Computed values

Crystal	Space group	System	Functional	net spin moment [μB/atom]
orthorhombic Co2Ni2Cu3	Imm2, no. 44	at 16 GPa	HSE06 hybrid DFT	0.74
monoclinic Sc8HfZr2	C2/m, no. 12	-	r2SCAN meta-GGA	0.00
monoclinic Cu2NiO4	C2/c, no. 15	-	r²SCAN+U	0.00
rhombohedral BaMg2Zn	R3m, no. 160	-	r2SCAN meta-GGA	0.09